DFT results

| formula | symmetry | theory | spectral reflectance R(λ) at 450 nm [%] | spectral reflectance R(λ) at 550 nm [%] | spectral reflectance R(λ) at 633 nm [%] | spectral reflectance R(λ) at 650 nm [%] |
|---|---|---|---|---|---|---|
| Ag3Mg4F12 | Im-3 | r2SCAN | 9 | 6 | 5 | 5 |
| Sr2Mg6Au3 | P-62m | r2SCAN | 78 | 80 | 82 | 82 |
| Co2RuZnN | P4/mmm | r2SCAN | 44 | 56 | 59 | 59 |
| Sc4Pt3Ge | R-3m | r2SCAN | 33 | 40 | 46 | 49 |